First-principles data

Compound, Space group, Functional, Result
pyrite-type nickel disulfide, Pa-3, DFT (PBEsol), conventional cell volume (12 atoms) 168.4 Å³
Cu1 O5 Se1, P21/c, DFT (r2SCAN), conventional cell volume 363.7 Å³; number of atoms in the cell 28
Li3PSeS3, Cm, DFT (r2SCAN), conventional cell volume 325.9 Å³; number of atoms in the cell 16
Co3 Fe2 Ni2, R3m, MEAM (force field), conventional cell volume (hexagonal axes) 236.8 Å³; number of atoms in the cell 21; volume per atom 11.28 Å³
Mg2CuGaSe4, Aem2, PET-MAD-S 1.6 (machine-learned potential), conventional cell volume (Z = 4) 771.4 Å³
cubic pyrochlore calcium pyroniobate, -, DFT (r2SCAN), conventional cell volume (Z = 8) 1136 Å³
Mg6 S1 Se2 Te3, C2/m, DFT (r2SCAN), conventional cell volume 549.8 Å³; number of atoms in the cell 24
C7H8P4Te, P21, r2SCAN+D3(BJ), conventional cell volume 524.5 Å³; number of formula units Z 2